Computed values

| Crystal | Space group | Functional | ε1 at 633 nm | Imaginary part of the dielectric function at 633 nm |
|---|---|---|---|---|
| NiPt2 | I4/mmm | r2SCAN meta-GGA | -16 | 25 |